Calculated properties

Calculations on Ga3Al2Bi3Sb2 (C2) with DFT-r2SCAN yield a mean interatomic distance between antimony and its 4 nearest neighbouring atoms of 2.673 Å and a mean interatomic distance between bismuth and its 4 nearest neighbouring atoms of 2.746 Å.